Calculated properties

Compound & Space group & System & Functional & Average Mössbauer isomer shift (IS) referenced to CaSnO$_3$ or SnO$_2$ [mm/s] \\
\hline
Ca2MgIr2Sn3 & Cm & 119Sn Mössbauer spectrum & r2SCAN & 1.74 \\
Na2SnO3 & C2/c & 119Sn Mössbauer spectrum & r2SCAN & 0.26 \\
tetragonal BaCo$_4$Sn$_6$ & I$\bar{4}$2m, tetragonal & Mössbauer signal from 119Sn nuclei & r2SCAN & 1.97 \\
orthorhombic La$_2$PdSn$_4$ & Amm2, orthorhombic & Mössbauer signal from 119Sn nuclei & r2SCAN & 2.04 \\
tetragonal Ba$_2$ScMg$_3$Sn$_4$ & P$\bar{4}$m2, tetragonal & Mössbauer signal from 119Sn nuclei & r2SCAN & 2.00 \\
tetragonal Mg$_4$InSn$_5$ & P4/mmm, tetragonal & Mössbauer signal from 119Sn nuclei & r2SCAN & 2.54 \\
tetragonal CaRh$_4$Sn$_6$ & I$\bar{4}$2m, tetragonal & Mössbauer signal from 119Sn nuclei & r2SCAN & 1.90 \\